First-principles data

compound & symmetry & functional & result \\
\hline
FePS$_3$ & C2/m & r2SCAN+rVV10 & magnetic moment 0.00 μ_B/atom \\
(0001)-oriented ilmenite-type CuVO$_3$ surface & R$\bar{3}$ & the study of adsorption in HSE06 (starting from r2SCAN's structures) & energy of adsorption of CO from the Heyd–Scuseria–Ernzerhof (HSE06) functional -1.11 eV; energy of adsorption of H$_2$O from the Heyd–Scuseria–Ernzerhof (HSE06) functional -0.55 eV; HSE06 adsorption energy difference (CO minus H$_2$O) -0.56 eV \\
MgAg$_6$Al$_6$ & P6/mmm & r2SCAN meta-GGA & formation enthalpy -0.02 eV per atom \\
CrMnFe$_2$ & F$\bar{4}$3m & r2SCAN meta-GGA & computed electronic band gap 0.00 eV \\